{"compound": "TiSTe", "space_group": "P2/m", "system": "nanosheet, 1 layer", "method": "r²SCAN+D3(BJ)", "cleaving energy [J/m²]": 0.42}
{"compound": "1T-HfS2", "space_group": "P-3m1", "system": "sheet, 2 layers", "method": "rev-vdW-DF2", "cleaving energy [J/m²]": 0.33}
{"compound": "HfTiSe3Te", "space_group": "Pm", "system": "sheet, 2 layers", "method": "rVV10", "cleaving energy [J/m²]": 0.42}
{"compound": "SnPtS2Se2", "space_group": "Cm", "system": "nanosheet, 4 layers", "method": "rVV10", "cleaving energy [J/m²]": 0.45}
{"compound": "ZrTeS4", "space_group": "P2/m", "system": "nanosheet, 2 layers", "method": "DFT (LDA)", "cleaving energy [J/m²]": 0.26}
{"compound": "Sc2CF2", "space_group": "P-3m1", "system": "nanosheet, 1 layer", "method": "HSE06+D3", "cleaving energy [J/m²]": 0.36}
{"compound": "PbClI", "space_group": "P3m1", "system": "nanosheet, 2 layers", "method": "r²SCAN+rVV10", "cleaving energy [J/m²]": 0.18}
{"compound": "GaGeSe", "space_group": "R-3m", "system": "nanosheet, 2 layers", "method": "rVV10", "cleaving energy [J/m²]": 0.34}
{"compound": "InSbSe3", "space_group": "P3m1", "system": "sheet, 1 layer", "method": "PET-MAD-S 1.6+D3(BJ) (machine-learned potential)", "cleaving energy [J/m²]": 0.37}
{"compound": "HfZr2S6", "space_group": "R-3", "system": "nanosheet, 1 layer", "method": "HSE06+D3", "cleaving energy [J/m²]": 0.24}
{"compound": "CoFCl", "space_group": "P21/m", "system": "nanosheet, 2 layers", "method": "r²SCAN+rVV10", "cleaving energy [J/m²]": 0.21}
{"compound": "ZrP2O6F2", "space_group": "P-3m1", "system": "sheet, 2 layers", "method": "SevenNet-0+D3(BJ) (machine-learned potential)", "cleaving energy [J/m²]": 0.33}
{"compound": "W2SeTe3", "space_group": "P21/m", "system": "nanosheet, 2 layers", "method": "r²SCAN+rVV10", "cleaving energy [J/m²]": 0.38}
{"compound": "In2Ga2S3Se", "space_group": "Cm", "system": "sheet, 1 layer", "method": "PET-MAD-S 1.6+D3(BJ) (machine-learned potential)", "cleaving energy [J/m²]": 0.32}
{"compound": "MnSnS4", "space_group": "P2/m", "system": "nanosheet, 2 layers", "method": "rVV10", "cleaving energy [J/m²]": 0.43}
{"compound": "Li2IrCl6", "space_group": "R-3", "system": "sheet, 1 layer", "method": "r²SCAN+rVV10", "cleaving energy [J/m²]": 0.22}
{"compound": "tantalum diselenide (TaSe2)", "space_group": "R-3m", "system": "nanosheet, 2 layers", "method": "r²SCAN+D3(BJ)", "cleaving energy [J/m²]": 0.47}
{"compound": "Hf2ZrTaS8", "space_group": "C2/m", "system": "sheet, 1 layer", "method": "r²SCAN+D3(BJ)", "cleaving energy [J/m²]": 0.37}
{"compound": "LiZnCl3", "space_group": "Cmc21", "system": "nanosheet, 3 layers", "method": "rVV10", "cleaving energy [J/m²]": 0.25}
{"compound": "Sb2SeTe2", "space_group": "P2/m", "system": "sheet, 2 layers", "method": "HSE06+D3", "cleaving energy [J/m²]": 0.26}
{"compound": "TiMoSe4", "space_group": "Cm", "system": "nanosheet, 2 layers", "method": "rVV10", "cleaving energy [J/m²]": 0.50}
{"compound": "gallium monochloride (GaCl)", "space_group": "C2/m", "system": "nanosheet, 1 layer", "method": "HSE06+D3", "cleaving energy [J/m²]": 0.12}
{"compound": "Co2AsTe2", "space_group": "P63/mmc", "system": "sheet, 3 layers", "method": "rVV10", "cleaving energy [J/m²]": 0.61}
{"compound": "VOF2", "space_group": "Imm2", "system": "sheet, 2 layers", "method": "BEEF-vdW", "cleaving energy [J/m²]": 0.23}